DFT results

crystal; space group; system; theory; remark; result
WVTe4; P-6m2; -; r2SCAN+rVV10; -; wavenumber of the lowest-lying optical phonon at the Brillouin zone centre (negative if imaginary) 21.97 cm⁻¹
TiSi3VC5; P3m1; -; LAK; doubtful: it includes the strain energy of another functional's geometry; formation energy from the elements -0.16 eV per atom
Nb4Sn3; I4/mmm; -; DFT (r2SCAN); metallic, and in good metals electrons carry most of the heat; "B/G 2.02; longitudinal acoustic velocity 5.25 km/s; transverse sound velocity 2.87 km/s; Debye-averaged speed of sound 3.20 km/s; θ_D 353 K; κ_L,min 0.84 W/m·K"
YNiP; P-6m2; -; DFT (r2SCAN); -; "imaginary part of the interband dielectric function at 0.5 eV 30; imaginary part of the interband dielectric function at 0.75 eV 4.6; imaginary part of the interband dielectric function at 1 eV 14; imaginary part of the interband dielectric function at 1.25 eV 16; imaginary part of the interband dielectric function at 1.5 eV 16; imaginary part of the interband dielectric function at 2 eV 10"
BaPbGa2Al2Se8; P422; -; MS0; -; formation energy from the elements -1.01 eV per atom
monoclinic SrAl4O7(100)/tetragonal GeO2(100) heterostructure; -; -; r2SCAN+rVV10 with HSE06 band edges; -; "valence band offset of SrAl4O7 with respect to GeO2 0.778 eV; conduction band offset of SrAl4O7 with respect to GeO2 2.62 eV"
NiPd3O6; Pbam; start: r²SCAN+U; G0W0 from r2SCAN+U; -; "CBM exchange splitting (G0W0, r²SCAN+U starting point) 0.00 eV; valence band edge spin splitting (G0W0 on r2SCAN+U) 0.00 eV"
MoPt6In; P4/mmm; -; DFT (r2SCAN); -; "Curie point T_c 192 K; MFA critical temperature T_c 323 K; Curie-Weiss temperature θ_CW 323 K; magnon bandwidth W 210 meV"
LaCu0.75Rh0.25Ge2; Cmcm; substitutionally disordered alloy; DFT (r2SCAN); -; "average Cu–Ge nearest-neighbor distance 2.47 Å; average Rh–Ge nearest-neighbor distance 2.47 Å"
Ta2NbMoTe8; Imm2; -; r2SCAN+rVV10; -; mass density 8.04 g/cm3
Ca2Rh4IrB4; Fmmm; -; DFT (r2SCAN); metallic, and in good metals electrons carry most of the heat; "B/G 1.96; longitudinal acoustic velocity 6.19 km/s; transverse sound velocity 3.41 km/s; Debye-averaged speed of sound 3.80 km/s; θ_D 474 K; κ_L,min 1.3 W/m·K"
ordered AlAs0.5Sb0.5; P-4m2; -1.2% isotropic strain within the (001) plane; rSCAN; -; "total energy per atom referenced to zero strain 2.497 meV per atom; avg. in-plane stress (+ = tension) -1.278 GPa"
YbIrSn; P-62m; -; DFT (r2SCAN); -; "ω_p 2.38 eV; root-mean-square Fermi velocity 2.26 ×10⁵ m/s; bulk resistivity × electron mean free path 21.1 ×10⁻¹⁶ Ω m²; minimum unscreened plasma frequency 2.26 eV; maximum Drude plasma frequency 2.60 eV; resistivity–mean free path product along the best axis 16.6 ×10⁻¹⁶ Ω m²"
Te2AsPCl2; Pm; -; HSE06+D3; -; volume 27.1 Å³/atom
PbSn2S3; P-3m1; -; PET-OMat-S (machine-learned potential); without LO-TO splitting; highest Γ-point phonon frequency 223 cm⁻¹
TaWMoCr; F-43m; -; DFT (r2SCAN); -; volume 15.2 Å³/atom
NiPdF6; R-3; -; r2SCAN+U; -; site-averaged Ni spin moment (incl. induced contributions) 2 μB
ZnC4N6; Pnma; electron transport; r2SCAN with spin–orbit coupling; -; "Seebeck coefficient α for a doping density of 1e+18/cm³ at 600 K -732 μV/K; Seebeck coefficient α for a doping density of 1e+19/cm³ at 600 K -534 μV/K; Seebeck coefficient α for a doping density of 1e+20/cm³ at 600 K -337 μV/K; Seebeck coefficient α for a doping density of 1e+21/cm³ at 600 K -152 μV/K"
Ag2CdGeTe2Se2; C2; holes; r2SCAN with spin–orbit coupling; The undoped crystal's own electrons and holes change the coefficient by 10 μV/K or more up to 10¹⁹ per cm³ at 600 K and up to 10²⁰ at 900 K, and the second set's often at heavier doping and lower temperature too. Those values, of which some even have their sign reversed, hang on the gap, and on giving electrons and holes the same relaxation time. r2SCAN usually makes a gap too narrow. HSE06 gives these bands a gap of 0.67 eV; "Seebeck coefficient α for a doping density of 1e+18/cm³ at 300 K 441 μV/K; Seebeck coefficient α for a doping density of 1e+19/cm³ at 300 K 268 μV/K; Seebeck coefficient α for a doping density of 1e+20/cm³ at 300 K 134 μV/K; Seebeck coefficient α for a doping density of 1e+21/cm³ at 300 K 63 μV/K"
MnFe3; I4/mmm; -; DFT (r2SCAN); -; "position of the reflectivity dip 480 nm; R at the reflectance dip 45 %"
Pd5AlGe; P4/mmm; -; DFT (r2SCAN); -; "n(Pd 4d) per atom summed over filled states 9.3; centroid of the occupied Pd 4d PDOS (E_F = 0) -2.84 eV; n(Al 3p) per atom summed over filled states 1.9; centroid of the occupied Al 3p PDOS (E_F = 0) -3.71 eV; n(Ge 4s) per atom summed over filled states 1.4; centroid of the occupied Ge 4s PDOS (E_F = 0) -9.28 eV"
LaCoSeO6; P312; -; r2SCAN+U; -; "n(Se 4p) per atom summed over filled states 1.4; normalized first moment of the occupied Se 4p projected density of states about the VBM -6.66 eV; n(O 2p) per atom summed over filled states 4.8; normalized first moment of the occupied O 2p projected density of states about the VBM -3.01 eV"
La4GaSeS2; P2/m; -; r2SCAN+rVV10; -; ρλ product along the least favorable axis 30.6 ×10⁻¹⁶ Ω m²
ordered SnS0.5Se0.5Te; P3m1; -; rVV10; -; wavenumber of the lowest-lying optical phonon at the Brillouin zone centre (negative if imaginary) 25.20 cm⁻¹
junction between InGaSb (In fraction 0.8125) and InSb grown on In0.8125Ga0.1875Sb(001); -; -; HSE06 with spin–orbit coupling; -; "conduction band offset of InSb with respect to In0.8125Ga0.1875Sb 0.053 eV; valence band offset of In0.8125Ga0.1875Sb with respect to InSb -0.040 eV; calculated band gap E_g of In0.8125Ga0.1875Sb 0.087 eV; calculated band gap E_g of InSb 0.100 eV"
Sr2NI; R-3m; -; r2SCAN+rVV10; -; "n-type DOS effective mass 1.2 mₑ; effective conduction band density of states (300 K) 3.5e+19 per cm³; energy offset of the second conduction band from the first 1.23 eV; hole effective mass m_p* 11 mₑ; density-of-states mass m_d* for holes 23 mₑ; effective DOS N_v (T = 300 K) 2.8e+21 per cm³"
SrZrBr6; C2/m; -; r2SCAN+rVV10; -; electron effective mass m* 2.00 mₑ
Cs2AuH2; I4/mmm; (116) facet; r2SCAN+rVV10; -; E_surf 0.19 J m⁻²
AgAl; R-3m; -; DFT (r2SCAN); -; "Ag 4d partial density of states at the Fermi level per eV per Ag atom 0.037; Al 3p partial density of states at the Fermi level per eV per Al atom 0.26"
MgAl2SbAsSe4; P3m1; H_{i} defect; r2SCAN+rVV10, against HSE06's band edges; -; "depth of the donor charge transition level from the CBM 1.21 eV; acceptor level above the VBM 0.73 eV; depth of the defect's deepest level from the nearer band edge 0.73 eV; formation energy of interstitial H⁺ with the Fermi level at the valence band maximum 0.66 eV"
Al2Au2Sn; P3m1; -; MACE-MPA-0 (machine-learned potential); -; volume 21.4 Å³/atom
Eu2Re6S11; R-3c; -; r2SCAN shifted to the HSE06 gap; -; "calculated absorption onset relative to the band gap 0.17 eV; optical absorption edge at 10 μm⁻¹ (direct transitions only) 2.28 eV; α at 589 nm (direct transitions only) 0.00 per μm; ideal solar cell efficiency η (thickness L = 0.5 μm, direct absorption) 17.0 %"